Calculations on hexagonal epsilon-niobium nitride (NbN) (6 GPa) with PBEsol+DMFT yield a Sommerfeld coefficient γ of 3.358 mJ/(mol K²). Experiment gives NbN (phase not stated) at ambient pressure a Sommerfeld coefficient of 2.6 mJ/(mol K²) (low-temperature specific heat).

Calculations on amorphous WMo alloy (atomic ratio W:Mo = 76:24) with DFT-r2SCAN (remark: a learned potential made the glass; some cells are partly ordered) yield a density of states at the Fermi level of 0.71 per eV per atom and a bare band specific-heat coefficient γ<sub>b</sub> of 2.0 ×10⁻⁴ k_B/K per atom.

Calculations on a-GeSbSe (atomic ratio Ge:Sb:Se = 14:33:53) with r²SCAN+rVV10 (remark: a learned potential made the glass) yield a phonon entropy S<sub>ph</sub> (T = 300 K) of 5.24 k_B per atom and a zero-point energy of 23.4 meV/atom.

With DFT-r2SCAN, we obtain for MoCr<sub>2</sub>Ge in Ama2 a ΔE<sub>hull</sub> of 78 meV/atom, a crystal binding energy relative to isolated atoms of 4.12 eV per atom, a density of states at the Fermi level of 0.59 per eV per atom, an unrenormalised electronic heat capacity coefficient of 5.60 mJ/(mol K²) and a density of 8.35 g cm⁻³.

With PBEsol+DMFT, we obtain for NiCo<sub>4</sub>Pd in P3m1 a Sommerfeld coefficient γ of 92.16 mJ/(mol K²).

Calculations on TiTcBe4 in F-43m with DFT-r2SCAN yield a ΔE<sub>hull</sub> of 0.0 meV/atom, a crystal binding energy relative to isolated atoms of 4.80 eV per atom, a density of states at the Fermi level of 0.61 per eV per atom, an unrenormalised electronic heat capacity coefficient of 8.70 mJ/(mol K²) and a density of 4.94 g cm⁻³.

With PBEsol+DMFT, we obtain for W2VSi2Ge in Cmmm a Sommerfeld coefficient γ of 10.878 mJ/(mol K²).

With DFT-r2SCAN, we obtain for V<sub>6</sub>Mo<sub>5</sub>As in Immm a ΔE<sub>hull</sub> of 90 meV/atom, a crystal binding energy relative to isolated atoms of 5.10 eV per atom, a density of states at the Fermi level of 0.59 per eV per atom, an unrenormalised electronic heat capacity coefficient of 16.8 mJ/(mol K²) and a density of 8.37 g cm⁻³.

With PBEsol+DMFT, we obtain for TiRhCuPb in F-43m a Sommerfeld coefficient γ of 4.076 mJ/(mol K²).

Calculations on a-Ta<sub>22.1</sub>Bi<sub>9</sub>O<sub>68.8</sub> with r²SCAN+rVV10 (remark: a learned potential made the glass) yield a phonon entropy S<sub>ph</sub> (T = 300 K) of 2.68 k_B per atom and a zero-point energy of 66.6 meV/atom.

With DFT-r2SCAN, we obtain for Cu<sub>6</sub>Sn<sub>5</sub> a volume change relative to the constituent elements of -5.93 %, a formation enthalpy ΔH<sub>f</sub> of -40.8 kJ/mol and an energy above the convex hull of competing phases of 9.1 kJ/mol.

With DFT-r2SCAN, we obtain for ScRuRhIn in Pmmm a ΔE<sub>hull</sub> of 1 meV/atom, a crystal binding energy relative to isolated atoms of 5.19 eV per atom, a density of states at the Fermi level of 0.45 per eV per atom, an unrenormalised electronic heat capacity coefficient of 4.28 mJ/(mol K²) and a density of 9.27 g cm⁻³.

Calculations on Ca<sub>5</sub>Ag<sub>2</sub>Au in I4/mcm with DFT-r2SCAN yield a ΔE<sub>hull</sub> of 16 meV/atom, a crystal binding energy relative to isolated atoms of 2.84 eV per atom, a density of states at the Fermi level of 0.64 per eV per atom, an unrenormalised electronic heat capacity coefficient of 12.00 mJ/(mol K²), a density of 4.44 g cm⁻³ and a formation enthalpy with spin-orbit coupling of -0.402 eV per atom.

Calculations on Nb<sub>5</sub>Ge<sub>2</sub>Sb in I4/mcm with DFT-r2SCAN yield a ΔE<sub>hull</sub> of 28 meV/atom, a crystal binding energy relative to isolated atoms of 5.77 eV per atom, a density of states at the Fermi level of 0.52 per eV per atom, an unrenormalised electronic heat capacity coefficient of 9.76 mJ/(mol K²), a density of 8.63 g cm⁻³ and a formation enthalpy with spin-orbit coupling of -0.465 eV per atom.

With DFT-r2SCAN, we obtain for Pd<sub>7</sub>Cu<sub>2</sub>Au<sub>3</sub> in Fmmm a ΔE<sub>hull</sub> of 11 meV/atom, a crystal binding energy relative to isolated atoms of 3.98 eV per atom, a density of states at the Fermi level of 0.63 per eV per atom, an unrenormalised electronic heat capacity coefficient of 17.6 mJ/(mol K²), a density of 13.45 g cm⁻³ and a formation enthalpy with spin-orbit coupling of -0.093 eV per atom.

Calculations on VPt<sub>14</sub>Zn in P4/mmm with DFT-r2SCAN yield a ΔE<sub>hull</sub> of 26 meV/atom, a crystal binding energy relative to isolated atoms of 5.60 eV per atom, a density of states at the Fermi level of 1.11 per eV per atom, an unrenormalised electronic heat capacity coefficient of 41.9 mJ/(mol K²), a density of 19.7 g cm⁻³ and a formation enthalpy with spin-orbit coupling of -0.228 eV per atom.